With r2SCAN+rVV10, we obtain for UO2(SeO3) in P21/m a mean discharge potential against lithium with a lower cut-off of 0.05 V of 1.56 V, a lithium storage capacity with a lower cutoff voltage of 0.05 V of 810 mAh/g and a relative volume change upon reaction with lithium down to 0.05 V of 84 %.